Simulation summary

Formula & Space group & System & Method & Result \\
\hline
AgSn$_{2}$As$_{3}$ & Cc & at 300 K & r²SCAN+rVV10 & cubic anharmonicity of the forces at classical thermal amplitudes as a percentage of the harmonic term 20; four-phonon scattering as a percentage of all scattering of heat-carrying phonons 23 \\
SmCrO3 & Pnma & at 600 K & r²SCAN+U & cubic anharmonicity of the forces at classical thermal amplitudes as a percentage of the harmonic term 19; four-phonon scattering as a percentage of all scattering of heat-carrying phonons 10; percentage of κ$_{lat}$ carried by phonon coherences 11 \\
SiN2 & Pa-3 & at 300 K & DFT-r2SCAN & cubic anharmonicity of the forces at classical thermal amplitudes as a percentage of the harmonic term 8; four-phonon scattering as a percentage of all scattering of heat-carrying phonons 2; percentage of κ$_{lat}$ carried by phonon coherences 0.00 \\